Calculated properties

Task: estimate the r2SCAN+rVV10 result for C5H12ClGaO (P21/c).
Answer: energy above hull 65 meV/atom, cohesive energy 4.09 eV/atom and density 1.57 g/cm³

Task: estimate the r2SCAN+rVV10 result for Rb2LuScS4 (P-3m1) (at 300 K).
Answer: median speed (heat carriers along the best direction) 1.6 km/s and median lifetime (heat carriers along the best direction) 11 ps